First-principles data

TiNb3Al2C2 (P3m1); r²SCAN; average interband ε₂ between 800 and 2500 nm 28
Sc2NbVO8 (I-4m2); PBEsol; reciprocal of the direction-averaged inverse hole effective mass 3.168 m_e
Zr2Bi (Cmcm); r²SCAN; 400–700 nm absorption cross section per volume of a sphere in water in the small-particle limit 12 μm²/μm³; 700–1350 nm absorption cross section per volume of a sphere in water in the small-particle limit 4.7 μm²/μm³
Rb2AcBiSe4 (P2/m); r²SCAN; r2SCAN E_g w/o SOC 2.07 eV
MnCl3 (manganese(III) chloride) (C2/c); r2SCAN+U+rVV10 shifted to the HSE06 gap; computed absorption onset relative to the band gap 0.01 eV; threshold energy for direct absorption of 10 per micrometer 2.72 eV; α_direct at λ = 589 nm 0.00 per μm; maximum theoretical PV efficiency for a 0.5-micrometer-thick absorber (direct absorption only) 15.4 %
BaCuTeF (P4/nmm), neutral Te vacancy, Te-rich; r²SCAN; formation energy without structural relaxation 3.78 eV; change in net magnetisation 0.0 Bohr magnetons
CaTa2N4 (Cmcm); r²SCAN; E_hull 0.0 meV per atom; cohesive energy (E_coh) 6.70 eV atom⁻¹; D_calc 9.14 g/cm³; ΔE_f with SOC -1.389 eV atom⁻¹
KHg2 (Imma); phonons alone in PBEsol, at 300 K; 300 K mean free path of conduction electrons 4.4 nm